First-principles data

tetragonal ZnZr8C4 in I4/m, No. 87
functional: DFT (r2SCAN)
bulk modulus: 124 GPa

tetragonal Bi4Hf5 in I4/m, No. 87
functional: r²SCAN+rVV10
net spin moment (with spin-orbit coupling): 1.85 μB per formula unit

orthorhombic AgNi2Ca2 in Immm, No. 71
functional: DFT (r2SCAN)
colour CIELAB (L*): 78
colour CIELAB (a*): -2
colour CIELAB (b*): 0.00
colour CIELAB (C*): 2

amorphous Si29Ag8S63
functional: r²SCAN+rVV10
remark: a learned potential made the glass
density: 2.60 g/cm³

hexagonal Pd2La2SiAs in P-6m2, No. 187
functional: DFT (r2SCAN)
energy of formation: -1.18 eV/atom

monoclinic Al2Zn9Sc3 in C2/m, No. 12, Lu incorporated on the Sc sublattice (Lu_{Sc}) (12-fold site), substituted fraction x = 1/6
functional: SOGGA
remark: doubtful: it includes the strain energy of another functional's geometry
substitution energy: -0.11 eV

CuVO2 in C2/m
functional: r²SCAN+U, by a search for non-collinear orders
net moment with spins free to turn: 0.00 μB per formula unit

Cu2BeSiS4 in I-42m
functional: DFT (r2SCAN)
energy above hull: 35 meV/atom
cohesive energy: 4.21 eV/atom
density: 3.66 g/cm³

Ti2CuN in Cmcm
functional: DFT (r2SCAN)
field gradient Vzz (Cu): 3.68 ×10²¹ V/m²
field gradient's asymmetry (Cu): 0.29
quadrupole coupling size (Cu): 19.6 MHz
highest NQR line (Cu): 9.93 MHz
field gradient Vzz (N): 0.07 ×10²¹ V/m²
field gradient's asymmetry (N): 0.16

U6O11 in Cm
functional: r²SCAN+U
calculated band gap: 0.30 eV

CdAsP in C2
functional: DFT (r2SCAN)
remark: doubtful
hole mass (harmonic mean over directions): 0.691 m_e

YbMgGa4 in P-6m2
functional: r²SCAN with spin–orbit coupling
remark: The undoped crystal's own electrons and holes change the coefficient by 10 μV/K or more up to 10²¹ per cm³ at 300 K, up to 10²¹ at 600 K and up to 10²¹ at 900 K, and the second set's often at heavier doping and lower temperature too. Those values, of which some even have their sign reversed, hang on the overlap, and on giving electrons and holes the same relaxation time. r2SCAN can close a real gap. HSE06 gives these bands no gap
undoped Seebeck coefficient (a, 300 K): -36 μV/K
undoped Seebeck coefficient (a, 600 K): -59 μV/K
undoped Seebeck coefficient (a, 900 K): -68 μV/K
undoped Seebeck coefficient (c, 300 K): -14 μV/K
undoped Seebeck coefficient (c, 600 K): -23 μV/K
undoped Seebeck coefficient (c, 900 K): -29 μV/K

V2Ni3Ge in P63/mmc
functional: DFT (r2SCAN)
remark: metallic, and in good metals electrons carry most of the heat
bulk over shear modulus: 1.95
longitudinal sound speed: 6.49 km/s
transverse sound speed: 3.58 km/s
mean sound speed: 3.99 km/s
Debye temperature: 517 K
minimum lattice thermal conductivity: 1.4 W/(m K)

monoclinic Sc2PdK3O6 in C2/m, No. 12
functional: DFT (r2SCAN)
net moment: 0.00 μB/atom

La2YSb3 in P-3m1
functional: r²SCAN+rVV10
colour CIELAB (L*): 68
colour CIELAB (a*): 0.00
colour CIELAB (b*): 0.00
colour CIELAB (C*): 0.00

monoclinic ZnRu2La6 in C2/m, No. 12
functional: DFT (r2SCAN)
states at the Fermi level per eV per atom of its element (La 5d): 0.89
states at the Fermi level per eV per atom of its element (La 4f): 0.083
states at the Fermi level per eV per atom of its element (Ru 4d): 0.40
states at the Fermi level per eV per atom of its element (Zn 3d): 0.011

Pt2CuIn4 in R-3m
functional: DFT (r2SCAN)
states at the Fermi level: 0.41 per eV per atom

hexagonal ordered BaAgAs0.5P0.5 in P-6m2, No. 187
functional: r²SCAN+rVV10
electron density of states mass: 1.5 m_e
effective density of conduction states at 300 K: 4.6e+19 per cm³
distance to the next conduction band: 0.01 eV
hole mass: 0.21 m_e
hole density of states mass: 0.41 m_e
effective density of valence states at 300 K: 6.6e+18 per cm³

monoclinic Gd3CI3 in P21/m, No. 11, (001) face, top layer 2 I, then Gd
functional: r²SCAN+rVV10
surface energy: 0.20 J/m2

Cu16Zn7CrSn8S32 in C2
functional: hybrid DFT (HSE06)
calculated band gap: 1.15 eV

tetragonal TiZnAc2O6 in P4mm, No. 99
functional: hybrid DFT (HSE06)
calculated least direct gap: 4.47 eV
calculated band gap with spin-orbit coupling: 3.60 eV
calculated least direct gap with spin-orbit coupling: 4.47 eV

MgHgO2 in R-3m, +1.2% uniaxial strain along [0001]
functional: DFT (PBEsol)
volume: 13.4 Å³/atom

tetragonal PbK2Cl2F2 in I4/mmm, No. 139
functional: r²SCAN+rVV10
nearest neighbours (Pb–F): 2.36 Å
nearest neighbours (Pb–Cl): 2.86 Å
nearest neighbours (K–Cl): 3.07 Å

orthorhombic Ni2MgP in Pnma, No. 62
functional: DFT (r2SCAN)
shear modulus: 68 GPa
Young's modulus: 178 GPa